Computed values

According to r2SCAN+rVV10, HgCdSe2 (Pna21, No. 33) has a net magnetic moment of 0.00 μB/formula unit. At the DFT-r2SCAN level, MgReN3 (Fmmm, No. 69) shows a net moment per formula unit of 0.00 μB. At the DFT-HSE06 level, Al4TiO8 (C2/m, No. 12) shows a net magnetic moment per f.u. of 0.00 μB. At the HSEsol level, KMnF3 (P4/mmm, No. 123) shows a net moment of 0.00 μB/formula unit. According to r2SCAN+rVV10, MgAl3NOF12 (P1, No. 1) has a total spin moment of 0.00 μB per formula unit. At the DFT-r2SCAN level, CaZrTi2O7 (P-1, No. 2) shows a net magnetic moment of 0.00 μB/formula unit. At the DFT (LDA) level, L12 Mn3Ge (remark: other calculations of this phase find no net moment) shows a total magnetic moment of 6.96 μB/formula unit. According to revPBE+D3, C15 TaCo2 (Fd-3m, No. 227) has a net moment of 0.60 μB/formula unit.